{"compound": "InSb (110) [F-43m]/BiO2 (11-1) [C2/c] interface", "method": "r²SCAN+rVV10 with HSE06 band edges", "VBO (InSb relative to BiO2) [eV]": 1.80, "CBO (InSb relative to BiO2) [eV]": -0.42}
{"compound": "S in place of Si at the interface of NiSi(010) on Si(001)", "system": "1.69×10¹⁴ per cm²", "method": "DFT (r2SCAN)", "remark": "a nearly equal site gives another shift; an idealized interface; this method failed its lab check", "energy for Si-site substitution in the NiSi interior with respect to the main interfacial site [eV]": 1.20}
{"compound": "NaCl-type YbP", "method": "HSE06, corrected for spin-orbit coupling", "heat of formation [eV per atom]": -1.2}
{"compound": "Ag2SiSe3", "space_group": "P21/c", "method": "HSE06 + spin-orbit coupling", "ni(900 K) [cm^-3]": 1.8e+15}